Computed values

A substitutional C impurity at the N site adjacent to a substitutional C impurity at the N site in sinoite (Si$_{2}$N$_{2}$O) was studied in HSE06 hybrid DFT, where its net spin magnetic moment m$_{s}$ at defect charge +2 equals 0 μ_B, its net spin magnetic moment m$_{s}$ at defect charge 0 equals 2 μ_B, its net spin magnetic moment m$_{s}$ at defect charge -1 equals 1 μ_B and its net spin magnetic moment m$_{s}$ at defect charge -2 equals 0 μ_B.
Within HSE06 hybrid DFT, a substitutional Ga impurity at the Si site adjacent to a substitutional Sc impurity at the Si site in 4H-SiC (P6$_{3}$mc) is found to have a net spin magnetic moment m$_{s}$ at defect charge -1 of 1 μ_B and a net spin magnetic moment m$_{s}$ at defect charge -2 of 0 μ_B.